DFT results

As measured, LiAl3 (Pm-3m) has a = 4.01 Å (δ' (L1_2), precipitate in Al-Li alloys). HSE06+D3 gives delta′-LiAl3 a lattice parameter a of 3.940 Å.